Simulation summary

## C8H20N6O4S2 [#2]
r2SCAN+rVV10 results
shear modulus: 9.8 GPa
Young's modulus: 24.8 GPa
Poisson ratio: 0.27
density: 1.55 g/cm³
hydrostatic bulk modulus: 16.5 GPa
universal anisotropy index: 1.4